Calculated properties

crystal & space group & functional & remark & result \\
\hline
hexagonal GdPdCd & P-62m & DFT (r2SCAN) & - & unit cell volume 197.7 Å³; number of formula units Z 3 \\
orthorhombic BiSbSe$_{3}$ & Pmn2$_{1}$ & r2SCAN+D3(BJ) & - & unit cell volume (Z = 4) 563.2 Å³ \\
orthorhombic NbAsS & Immm & DFT (r2SCAN) & - & unit cell volume 211.8 Å³; number of atoms in the cell 12 \\
cubic Cs$_{2}$PoI$_{6}$ & Fm-3m & r2SCAN+rVV10 & - & unit cell volume (Z = 4) 1637 Å³ \\
KAg4In6 & P-6m2 & DFT (LDA) & - & unit cell volume (Z = 1) 245.6 Å³ \\
monoclinic Ni$_{2}$Cu$_{3}$Al$_{2}$In$_{3}$ & Cm & DFT (r2SCAN) & - & unit cell volume (20 atoms) 305.6 Å³; volume per atom 15.28 Å³ \\
monoclinic Pb$_{7}$Sn$_{3}$ & C2/m & BEEF-vdW & - & unit cell volume (Z = 2) 638.8 Å³ \\
cubic ZnBe$_{3}$Te$_{4}$ & P-43m & hybrid DFT (HSE06) & - & unit cell volume (Z = 1) 191.6 Å³ \\
tetragonal LiBiPt$_{2}$O$_{4}$ & P4/nmm & DFT (r2SCAN) & - & unit cell volume (16 atoms) 208.0 Å³; volume per atom 13.00 Å³ \\
tetragonal Fe$_{2}$ZnAl & P4/mmm & PET-OMat-S (machine-learned potential) & - & unit cell volume 50.41 Å³; number of atoms in the cell 4 \\
KTlRe2O8 & I-4 & DFT (r2SCAN) & - & unit cell volume (24 atoms) 423.1 Å³; volume per atom 17.63 Å³ \\
rhombohedral C$_{3}$H$_{12}$AlN & R3m & r2SCAN+rVV10 & doubtful & unit cell volume (hexagonal axes, Z = 3) 470.1 Å³ \\